Computed values

At the r2SCAN meta-GGA level, Co4 Ni1 Pt3 in No. 71 shows a Js of 1.12 T and a spin polarization at EF of -70 %.
At the r2SCAN+U level, Rb2Ni3PdF12 in R-3m shows a Js of 0.086 T.